Formula  Symmetry  Functional  Result
steedeite (NaMn2H2Si3BO11)  -  r2SCAN+U  stiffness coefficient c45 1.5 GPa; stiffness coefficient c46 0.4 GPa; stiffness coefficient c56 -9.5 GPa
MnCo2Sn4  R-3m  MACE-MPA-0 (machine-learned potential)  K0 75 GPa